First-principles data

[DFT (r2SCAN)] hexagonal RbMgCO3F (P-62m, hexagonal): computed E_gap = 5.58 eV
[r2SCAN+rVV10] RbScSe2 (C2/c) (remark: the crystal is unstable): ΔE for loss of solid elemental Se = 2.51 eV per Se atom
[DFT (r2SCAN)] tetragonal Mo3B2 (P4/mbm, tetragonal): computed E_gap = 0.00 eV
[DFT-PBEsol] trigonal CsRbBF5 (P3m1, trigonal): formation enthalpy = -2.91 eV/atom
[VASP (PBEsol)] phosphorus-doped ZnTe with a dopant concentration of 10^19.3 cm⁻³, grown at 650 °C and anion share 0.4: base-10 logarithm of the hole concentration per cm³ = 19.30, acceptor ionization energy = 0.0447 eV, chemical-potential supersaturation = -0.148 eV
[r2SCAN+U] orthorhombic Mn3Rb4F11 (Cmmm, orthorhombic): mass density = 3.99 g/cm^3, energy relative to the most stable decomposition products = 19 meV atom⁻¹
[DFT (r2SCAN)] hexagonal BeRe2 (P63/mmc, hexagonal): formation enthalpy = 0.03 eV/atom
[PBE+U] tetragonal V2TeO6 (P42/mnm, tetragonal): formation enthalpy = -2.16 eV/atom
[PBEsol with the coupling to phonons] cubic Rh2S (Fm-3m, cubic): electronic specific heat coefficient γ = 12.11 mJ/(mol K²)
[PET-OMAD-S (machine-learned potential)] tetragonal W2Nb (I4/mmm, tetragonal): volume = 16.3 Å³/atom
[SevenNet-0 (machine-learned potential)] tetragonal ordered SrHf0.5Ti0.5O3 (P4/m, tetragonal): Hill-averaged shear modulus G_H = 96.69 GPa, Young's modulus E in the Hill approximation = 241.9 GPa, C11 = 264.9 GPa, C12 = 89.29 GPa, C13 = 106.2 GPa, C33 = 336.8 GPa
[DFT-PBE] rhombohedral Re3ScCdN6 (R3, rhombohedral): formation enthalpy = -0.15 eV/atom